DFT-r2SCAN gives Pd3MnSr2As4 (P-4m2, tetragonal) (remark: metallic, and in good metals electrons carry most of the heat) a B/G of 2.66, a speed of sound (longitudinal) of 4.31 km s⁻¹, a speed of sound (transverse waves) of 2.15 km s⁻¹, an average sound velocity of 2.42 km s⁻¹, a Debye temperature of 264 K and a κ_L,min of 0.65 W/m·K.

r²SCAN+rVV10 predicts that SnNaN (P63mc, hexagonal) has a B/G of 1.61, a speed of sound (longitudinal) of 4.75 km s⁻¹, a speed of sound (transverse waves) of 2.77 km s⁻¹, an average sound velocity of 3.07 km s⁻¹, a Debye temperature of 354 K and a κ_L,min of 0.86 W/m·K.

DFT-r2SCAN gives Al3ZrSc2 (Imma, orthorhombic) (remark: metallic, and in good metals electrons carry most of the heat) a B/G of 1.66, a speed of sound (longitudinal) of 6.57 km s⁻¹, a speed of sound (transverse waves) of 3.80 km s⁻¹, an average sound velocity of 4.21 km s⁻¹, a Debye temperature of 468 K and a κ_L,min of 1.1 W/m·K.

DFT-r2SCAN gives Al2MgSr (Cmcm, orthorhombic) (remark: metallic, and in good metals electrons carry most of the heat) a B/G of 1.30, a speed of sound (longitudinal) of 5.56 km s⁻¹, a speed of sound (transverse waves) of 3.43 km s⁻¹, an average sound velocity of 3.78 km s⁻¹, a Debye temperature of 385 K and a κ_L,min of 0.81 W/m·K.

DFT-r2SCAN predicts that ZnRh3V2 (P4/mmm, tetragonal) (remark: metallic, and in good metals electrons carry most of the heat) has a B/G of 2.20, a speed of sound (longitudinal) of 5.95 km s⁻¹, a speed of sound (transverse waves) of 3.17 km s⁻¹, an average sound velocity of 3.54 km s⁻¹, a Debye temperature of 443 K and a κ_L,min of 1.2 W/m·K.

DFT-r2SCAN gives Ir3Ni2Sr (P6/mmm, hexagonal) (remark: metallic, and in good metals electrons carry most of the heat) a B/G of 2.26, a speed of sound (longitudinal) of 4.82 km s⁻¹, a speed of sound (transverse waves) of 2.54 km s⁻¹, an average sound velocity of 2.85 km s⁻¹, a Debye temperature of 335 K and a κ_L,min of 0.86 W/m·K.

DFT-r2SCAN predicts that Y3Sc3In2 (Pmmm) (remark: metallic, and in good metals electrons carry most of the heat) has a B/G of 1.60, a speed of sound (longitudinal) of 4.49 km s⁻¹, a speed of sound (transverse waves) of 2.62 km s⁻¹, an average sound velocity of 2.91 km s⁻¹, a Debye temperature of 292 K and a κ_L,min of 0.62 W/m·K.

DFT-r2SCAN gives Rh4MnHf5 (P4/mmm, tetragonal) (remark: metallic, and in good metals electrons carry most of the heat) a B/G of 3.10, a speed of sound (longitudinal) of 4.47 km s⁻¹, a speed of sound (transverse waves) of 2.12 km s⁻¹, an average sound velocity of 2.39 km s⁻¹, a Debye temperature of 277 K and a κ_L,min of 0.74 W/m·K.